DFT results

Within r2SCAN, amorphous Si-Sc-O-N (cation ratio Si:Sc = 95:5, N/(N+O) = 0.23) (remark: a learned potential made the glass) is found to have an energy of formation of -2.430 eV atom⁻¹.